Simulation summary

Q: What does PBEsol give for In3As2P (Cmc21)?
A: The conventional cell volume is 654.0 Å³, the number of atoms in the cell is 24 and the volume per atom is 27.25 Å³.

Q: What does r2SCAN+rVV10 give for Mg2ZnBeTe4 (No. 82)?
A: The conventional cell volume is 464.5 Å³ and the number of atoms in the cell is 16.

Task: estimate the r2SCAN result for CaYRh4 (F-43m).
Answer: conventional cell volume 421.2 Å³ and number of atoms in the cell 24

Q: What does rVV10 give for C8H8BrNSe2 (No. 4)?
A: The conventional cell volume is 506.0 Å³, the number of atoms in the cell is 40 and the volume per atom is 12.65 Å³.